## amorphous SiO₂/largely crystalline HfO₂ with a mixed oxide layer of 50% Ce and 50% Zr
r2SCAN with HSE06's opening results
remark: a learned potential made the glass
calculated slab Eg: 2.745 eV

## amorphous SiO2/largely crystalline HfO2 with an oxide layer of 50% Dy and 50% La
r2SCAN with HSE06's opening results
remark: a learned potential made the glass; 4f levels left out
calculated slab Eg: 4.992 eV

## amorphous SiO2/largely crystalline HfO2 with an oxide layer of 75% Lu and 25% Sn
r2SCAN with HSE06's opening results
remark: a learned potential made the glass
calculated slab Eg: 4.013 eV

## amorphous SiO₂/largely crystalline HfO₂ with a mixed oxide layer of 75% Ge and 25% Th
r2SCAN with HSE06's opening results
remark: a learned potential made the glass
calculated slab Eg: 4.874 eV